Calculated properties

compound & symmetry & theory & result \\
\hline
Yb$_{4}$As$_{2}$O & I4/mmm, no. 139 & r²SCAN & cell volume V (14 atoms) 307.0 Å³ \\
NbV$_{2}$Al$_{3}$ & C2/m, no. 12 & SCAN+rVV10 & volume of the unit cell 177.7 Å³; number of atoms in the cell 12; volume per atom 14.81 Å³ \\